Computed values

compound, symmetry, theory, result
In3P2As, P3m1, GFN1-xTB (tight binding), unit cell volume (6 atoms) 162.2 Å³; volume per atom 27.03 Å³
SrGa3Al4, "P4/mmm, tetragonal", HSE12, unit-cell volume 163.0 Å³; number of formula units Z 1
CaLi, "Pm-3m, cubic", DFT (PBEsol), unit cell volume (2 atoms) 61.16 Å³
MgCoAgIn, P-42m, r2SCAN meta-GGA, unit cell volume (16 atoms) 270.4 Å³
YMnPd2Sb2, "P-4m2, tetragonal", DFT (PBE), unit-cell volume 134.0 Å³; number of formula units Z 1; volume per atom 22.33 Å³
PtSSe, C2/m, rVV10, volume of the unit cell 265.0 Å³; number of formula units Z 4
Hf3CdC2, "P6_3/mmc, hexagonal", r2SCAN meta-GGA, unit cell volume (Z = 2) 190.1 Å³; volume per atom 15.84 Å³
bcc Ru, -, GFN1-xTB (tight binding), volume of the conventional unit cell (2 atoms) 30.38 Å³
CdZnPb2Sb4, "I-4, tetragonal", PET-OMAD-S (machine-learned potential), unit cell volume 542.4 Å³; number of formula units Z 2
BeAlRhSe4, "Imma, orthorhombic", r2SCAN meta-GGA, unit-cell volume (Z = 4) 535.1 Å³; volume per atom 19.11 Å³
K3LiMgAlSbAs2, Ibam, r²SCAN+rVV10, unit cell volume 1921 Å³; number of atoms in the cell 72
IrPd2NiGe2, "P-4m2, tetragonal", r2SCAN meta-GGA, volume of the unit cell (Z = 1) 87.16 Å³